Calculated properties

BiCoGaO₆ (P321) by r²SCAN+U+rVV10 => energy relative to the most stable decomposition products 69 meV per atom